{"formula": "monoclinic KNaZnO2", "sg": "C2/c", "case": "at 300 K", "xc": "r2SCAN", "cubic forces at classical thermal displacements percent of harmonic": 25, "four phonon percent of heat carrying phonons scattering": 29, "tunnelling percent of conductivity": 24}
{"formula": "tetragonal Ag2CdGeTe4", "sg": "I-42m", "xc": "r2SCAN+rVV10", "energy above hull [meV/atom]": 12, "cohesive energy [eV/atom]": 2.88, "density [g/cm³]": 5.98, "formation energy with spin-orbit coupling [eV/atom]": -0.160}
{"formula": "orthorhombic Ca2Co2SiC", "sg": "Immm", "xc": "r2SCAN", "resistivity times mean free path along worst axis [×10⁻¹⁶ Ω m²]": 346}
{"formula": "monoclinic LaAu2Al3", "sg": "C2/m", "xc": "r2SCAN", "plasma frequency [eV]": 3.62, "rms Fermi velocity [×10⁵ m/s]": 5.60, "resistivity times mean free path [×10⁻¹⁶ Ω m²]": 22.5, "lowest plasma frequency [eV]": 2.57, "highest plasma frequency [eV]": 4.95, "resistivity times mean free path along best axis [×10⁻¹⁶ Ω m²]": 12.7}
{"formula": "triclinic CdCON2H4Cl2", "sg": "P-1", "case": "silicon-on-nitrogen substitution (SiN), site 2i at 0.23 0.84 0.42", "xc": "r2SCAN+rVV10 with HSE06 band edges", "zero phonon line (hole capture at charge -1) [eV]": 2.91, "relaxation energy (hole capture at charge -1) [eV]": 1.62, "emission peak if radiative (hole capture at charge -1) [eV]": 1.29, "emission width at 300 K (hole capture at charge -1) [eV]": 0.75}
{"formula": "tetragonal BaSr3Ni4Si4", "sg": "I4mm", "xc": "HSEsol", "calculated band gap [eV]": 0.0}
{"formula": "PtPd5", "sg": "P-6m2", "case": "on the lattice of PtAg5", "xc": "HSE06", "density of states within about 0.2 eV of the Fermi level [states/eV per atom]": 1.803}
{"formula": "cubic SrLa7", "sg": "Fm-3m", "xc": "r2SCAN", "unscreened plasma energy of free electrons [eV]": 2.72, "lowest plasmon [eV]": 7.35, "plasmonic quality −ε1/ε2 at 633 nm": 0.65, "sunlight absorbed by an opaque piece [%]": 28, "daylight through a 10 nm film [%]": 24, "mean interband ε2 from 800 to 2500 nm": 53}